titanium triselenide (#59)
functional: r2SCAN+rVV10
density ρ: 5.38 g/cm³
energy relative to the most stable decomposition products: 16 meV/atom
E$_{coh}$ per atom: 4.22 eV per atom

cryolite-type sodium hexahydroaluminate
functional: r²SCAN
density ρ: 1.52 g/cm³
energy relative to the most stable decomposition products: -13 meV/atom
E$_{coh}$ per atom: 2.35 eV per atom
experiment: density = 1.455 g/cm³

GdTa$_2$Ge$_2$ (#139)
functional: r²SCAN
density ρ: 11.27 g/cm³
E$_{coh}$ per atom: 6.12 eV per atom
D(E$_F$): 0.24 per eV per atom

Y$_3$Zn (#221)
functional: r²SCAN
density ρ: 5.08 g/cm³
E$_{coh}$ per atom: 3.46 eV per atom
D(E$_F$): 1.10 per eV per atom

iron titanium trioxide (#9)
functional: r2SCAN+U
density ρ: 4.79 g/cm³
energy relative to the most stable decomposition products: 25 meV/atom
experiment: FeTiO3 (ilmenite, R-3): density = 4.7 g/cm³

LiTaOF$_4$ (#5)
functional: r²SCAN
density ρ: 4.97 g/cm³
energy relative to the most stable decomposition products: 15 meV/atom
E$_{coh}$ per atom: 5.65 eV per atom

sodium tetrachlorozincate (#227)
functional: r²SCAN
density ρ: 2.57 g/cm³
energy relative to the most stable decomposition products: 22 meV/atom
E$_{coh}$ per atom: 3.05 eV per atom

K$_4$H$_3$Cl (#221)
functional: GGA-PBEsol
density ρ: 1.601 g/cm³
average nearest-neighbor distance ⟨d$_{NN}$⟩: 2.934 Å
cell length a: 5.868 Å
Cl–neighbour distance averaged over the 6 closest atoms: 2.934 Å
H–neighbour distance averaged over the 6 closest atoms: 2.934 Å

Y2Si3N4O3 (P-421m)
functional: GGA-PBE
density ρ: 4.216 g/cm³
average nearest-neighbor distance ⟨d$_{NN}$⟩: 1.804 Å
cell length a: 7.640 Å
lattice constant c: 4.940 Å
average of the 9 shortest interatomic distances from the Y site: 2.565 Å
experiment: a = 7.597, c = 4.908 Å (melilite (akermanite type))

BaSrBiS4 (P21)
functional: r2SCAN+rVV10
density ρ: 4.80 g/cm³
E$_{coh}$ per atom: 4.26 eV per atom

Cs$_2$FeAuF$_6$ (#123)
functional: r2SCAN+U
density ρ: 5.65 g/cm³
energy relative to the most stable decomposition products: 98 meV/atom

CuVBr$_3$ (#63)
functional: r2SCAN+U+rVV10
density ρ: 4.61 g/cm³

Ir$_3$Al$_5$ (#193)
functional: r²SCAN
density ρ: 9.94 g/cm³
energy relative to the most stable decomposition products: 197 meV/atom
E$_{coh}$ per atom: 5.64 eV per atom
D(E$_F$): 0.37 per eV per atom

ReAlGe (P4/nmm)
functional: r²SCAN
density ρ: 11.04 g/cm³
energy relative to the most stable decomposition products: 32 meV/atom
E$_{coh}$ per atom: 5.23 eV per atom

NaB$_2$F$_7$ (#8)
functional: r²SCAN
density ρ: 2.05 g/cm³
E$_{coh}$ per atom: 5.05 eV per atom

rock-salt YS (Fm-3m)
functional: r2SCAN+rVV10
density ρ: 4.81 g/cm³
energy relative to the most stable decomposition products: -35 meV/atom
E$_{coh}$ per atom: 6.02 eV per atom
D(E$_F$): 0.44 per eV per atom
experiment: density = 4.95 g/cm³

Re$_2$Rh$_2$Ir (#160)
functional: r²SCAN
density ρ: 18.08 g/cm³
E$_{coh}$ per atom: 6.76 eV per atom
D(E$_F$): 0.79 per eV per atom

irarsite (IrAsS) (P213)
functional: r2SCAN+rVV10
density ρ: 10.22 g/cm³
energy relative to the most stable decomposition products: 6 meV/atom
E$_{coh}$ per atom: 5.29 eV per atom
experiment: IrAsS (pyrite-type derivative): density = 10.23 g/cm³ (298 K, X-ray density)

RaAg$_2$Hg$_2$S$_4$ (#125)
functional: r2SCAN+rVV10
density ρ: 6.27 g/cm³
energy relative to the most stable decomposition products: 33 meV/atom
E$_{coh}$ per atom: 3.08 eV per atom

CrWO4F2 (P1)
functional: r2SCAN+U
density ρ: 5.69 g/cm³
D(E$_F$): 0.109 per eV per atom

SrLaTiO$_4$ (#63)
functional: r²SCAN
density ρ: 5.82 g/cm³
energy relative to the most stable decomposition products: 34 meV/atom
E$_{coh}$ per atom: 6.48 eV per atom
D(E$_F$): 0.26 per eV per atom

NaEuIrH$_6$ (#216)
functional: r²SCAN
density ρ: 6.23 g/cm³
energy relative to the most stable decomposition products: -52 meV/atom
E$_{coh}$ per atom: 3.35 eV per atom

Tl2IBr (P63/mmc)
functional: r2SCAN+rVV10
density ρ: 6.55 g/cm³
E$_{coh}$ per atom: 2.70 eV per atom

LuMn$_2$O$_5$ (#55)
functional: r2SCAN+U
density ρ: 7.10 g/cm³
energy relative to the most stable decomposition products: -32 meV/atom
experiment: density = 7.05 g/cm³ (X-ray)